Computed values

When YZrTe in P4/nmm (on the lattice of ScZrTe) is calculated with r2SCAN, the phonon-limited in-plane resistivity ρ$_{ab}$ at 300 K is 16.07 μΩ-cm, the c-axis ρ$_e$-ph at 300 K is 55.06 μΩ-cm, the electron-phonon coupling strength λ is 0.368 and the electron mean free path (EMFP) at 300 K is 9.419 nm.